Computed values

| crystal | space group | functional | result |
|---|---|---|---|
| L21 GaVCo₂ | - | rVV10 | net moment per formula unit 2.0 μB |
| PbBr₂ | Pnnm | DFT (r2SCAN) | net magnetic moment 0.00 μB per formula unit |
| GaNi₂Y₄Ge₄ | C2/m | DFT (r2SCAN) | magnetic moment per formula unit 0.00 μB |
| MgBaF₄ | Cmc2₁ | DFT (r2SCAN) | total magnetic moment 0.00 μB per formula unit |